r2SCAN+rVV10 predicts that V₃Sb(111)/Nd₂O₂S(0001) (remark: this method failed a lab check: work of separation) has an interface separation energy of 2.74 J/m^2.
r2SCAN+rVV10 predicts that Tl3CePm2S6 in C2/m has a net magnetic moment excluding Pm 4f moments of 1 μB per formula unit and a magnetic polarization J without the 4f moments of promethium of 0.035 T.
r2SCAN+rVV10 predicts that Fd-3m MgAl2O4(100) on P4/nmm SrTiN2(001) has a shortest film–substrate distance of 1.93 angstrom.
r2SCAN+rVV10 gives a-Ge₀.₄₄Se₀.₅₆ (remark: a learned potential made the glass; this method failed its lab check; its conductivities tend to be low) an AF thermal conductivity at 600 K of 0.187 W m⁻¹ K⁻¹.